DFT results

compound  space group  functional  hull distance [meV per atom]  cohesion energy [eV per atom]  Fermi-level density of states [per eV per atom]  γ_bare [mJ/(mol K²)]  ρ [g/cm^3]
FeNi₆Al₃  P2₁/m, no. 11  r2SCAN meta-GGA  68  4.74  0.59  13.9  7.11